With r²SCAN, we obtain for IrZn [No. 221] a total spin moment of 0.00 μB per formula unit.